{"formula": "ZrCdCu2Se4", "sg": "#121", "xc": "r2SCAN", "volume of the unit cell (Z = 2) [Å³]": 392.9, "volume per atom [Å³]": 24.56}